Calculated properties

| crystal | symmetry | case | method | remark | result |
|---|---|---|---|---|---|
| KO3PbRb | C2/c, no. 15 | - | r2SCAN | - | hydrostatic pressure coefficient of the energy gap 39.7 meV/GPa; calculated derivative of the band gap with respect to ln V -1.41 eV; calculated logarithmic volume derivative of the minimum direct bandgap -1.43 eV; bulk modulus 35.5 GPa |
| parakeldyshite (Na2O7Si2Zr) | P-1, no. 2 | p-type transport | r2SCAN+SOC | - | thermoelectric power at room temperature and a carrier density of 1e+18 cm⁻³ 678 μV/K; thermoelectric power at room temperature and a carrier density of 1e+19 cm⁻³ 480 μV/K; thermoelectric power at room temperature and a carrier density of 1e+20 cm⁻³ 284 μV/K; thermoelectric power at room temperature and a carrier density of 1e+21 cm⁻³ 101 μV/K |
| O'3-NaNiO2 | - | double counting: following, kelvin: 600 | r2SCAN+DMFT at 600 K | - | percentage of magnetic-ion-derived states at the poorer edge of the DMFT gap Eg, reported as 0 if Eg is zero or set by a wide band 54 % |
| La6P2SnTe3 | C2/m, no. 12 | - | r2SCAN+rVV10 | metallic, and in good metals electrons carry most of the heat | B/G 1.80; longitudinal sound velocity vL 4.24 km/s; transverse speed of sound 2.40 km/s; average speed of sound 2.67 km/s; TD 250 K; κ_min 0.50 W m-1 K-1 |
| As2BaIn2O7 | R32, no. 155 | - | HSE06 | - | calculated E_gap 4.35 eV |
| N2STh2 | P-3m1, no. 164 | (01-12) slab | r2SCAN | - | surface energy σ 1.09 J/m^2 |
| BaLaV2O6 | P4/mmm | j: 0.32, double counting: following, bands: r2scan, kelvin: 600 | r2SCAN+DMFT at 600 K with J = 0.32 eV | - | percentage of magnetic-ion-derived states at the poorer edge of the DMFT gap Eg, reported as 0 if Eg is zero or set by a wide band 0.00 % |
| K2O6P2Sr | C2/m, no. 12 | - | r2SCAN | - | potassium electric field gradient (Vzz) 0.84 ×10²¹ V/m²; η of the EFG at K 0.24; magnitude of the K quadrupole coupling constant 1.22 MHz; highest nuclear quadrupole resonance frequency of potassium 0.618 MHz; strontium electric field gradient (Vzz) -1.87 ×10²¹ V/m²; η of the EFG at Sr 0.05 |
| PS | P-3m1, no. 164 | - | GW (G₀W₀@r2SCAN) | doubtful | calculated Eg^dir 0.695 eV |
| Cu2Ni3Sn2 | C2/m | at 3 GPa | SCAN | - | average DOS within approximately ±0.2 eV of the Fermi level 0.547 states/eV per atom |
| Cl6KVZn | C2/c, no. 15 | - | r2SCAN+U+rVV10 | - | electron effective mass me* along the b direction 15 mₑ; conduction-band effective mass along a 35 mₑ |
| CaIrSrZn | R3m, no. 160 | - | r2SCAN+rVV10 | - | absorptive part ε2 of the interband dielectric function averaged from 800 to 2500 nm 20 |
| Ga2NiRu | Fm-3m, no. 225 | - | r2SCAN | - | plasma energy 5.15 eV; r.m.s. Fermi speed 5.42 ×10⁵ m/s; ρ0 × λ 12.2 ×10⁻¹⁶ Ω m² |
| As2InKSr | C2/m, no. 12 | - | r2SCAN+rVV10 | - | potassium electric field gradient (Vzz) -2.29 ×10²¹ V/m²; η of the EFG at K 0.77; magnitude of the K quadrupole coupling constant 3.33 MHz; highest nuclear quadrupole resonance frequency of potassium 1.83 MHz; strontium electric field gradient (Vzz) 6.84 ×10²¹ V/m²; η of the EFG at Sr 0.04 |
| AuNa2Sb | Cmcm, no. 63 | Cr substituting for Na | r2SCAN+rVV10 with HSE06 band edges | - | transition level ε(+/0) measured from the VBM 0.23 eV; transition level ε(+/0) measured down from the CBM 0.44 eV |
| AgGa3Sr | Cmcm, no. 63 | - | r2SCAN | - | colour parameter L* 80; a* 2; b* value 4; C* 5 |